## molybdic oxide (MoO3) (space group Cm)
r²SCAN+D4 results
formation energy per atom: -1.99 eV/atom
experiment: MoO3 (molybdite, Pnma): formation enthalpy = -745.2 kJ/mol (298 K)

## TiPSe3, two-dimensional (2D) nanosheet
PBEsol results
formation energy per atom: -0.55 eV/atom

## SrAlO(BO3) (space group P212121)
r2SCAN results
formation energy per atom: -3.11 eV/atom

## ZnLi3 (space group P-4m2)
r2SCAN results
formation energy per atom: -0.09 eV/atom

## Nb2CN (space group Pmm2)
PBE results
formation energy per atom: -0.70 eV/atom

## AlFe3O6 (space group Pna21)
r2SCAN results
formation energy per atom: -2.06 eV/atom

## HfZrN2 (space group R-3m)
PET-OMAD-S (machine-learned potential) results
formation energy per atom: -1.97 eV/atom

## CoNi2Na3O6 (space group C2/m)
r²SCAN+U results
formation energy per atom: -1.38 eV/atom

## KTiF5 (space group P4/m)
r2SCAN results
formation energy per atom: -3.56 eV/atom

## Pd3KTe3 (space group P31m)
r²SCAN+rVV10 results
formation energy per atom: -0.47 eV/atom

## Be2Pt2Si (space group P3m1)
r2SCAN results
formation energy per atom: -0.63 eV/atom

## RuV2N (space group P63/mmc)
r2SCAN results
formation energy per atom: -0.80 eV/atom

## BPSe4 (space group I-4)
r2SCAN results
formation energy per atom: -0.14 eV/atom

## Ru3WO8 (space group P2/m)
PBEsol results
formation energy per atom: -1.38 eV/atom

## BeLiBN2 (space group P2/m)
r2SCAN results
formation energy per atom: -1.10 eV/atom

## Ni6Co6PuB6 (space group R-3m)
r2SCAN results
formation energy per atom: -0.29 eV/atom

## In7NbS2 (space group P-6m2)
r²SCAN+rVV10 results
formation energy per atom: -0.42 eV/atom

## lithium metaphosphate (LiPO3) (space group Cc)
r2SCAN results
formation energy per atom: -2.44 eV/atom
experiment: LiPO3 (monoclinic, P2/c): formation enthalpy = -1254.8 kJ/mol, or -2.601 eV/atom (298 K)

## MgLu2O4 (space group Fd-3m)
r2SCAN results
formation energy per atom: -3.47 eV/atom

## KLuZn2Ge2 (space group P-3m1)
r2SCAN results
formation energy per atom: -0.43 eV/atom

## LuOs2Si2 (space group I4/mmm)
PET-OMAD-S (machine-learned potential) results
formation energy per atom: -0.64 eV/atom

## NbWC (space group Pmn21)
PET-OMAD-S (machine-learned potential) results
formation energy per atom: -0.35 eV/atom

## SrIBrF (space group I4/mmm)
r2SCAN results
formation energy per atom: -2.47 eV/atom

## MnMgSi (space group P4/nmm)
r2SCAN results
formation energy per atom: -0.13 eV/atom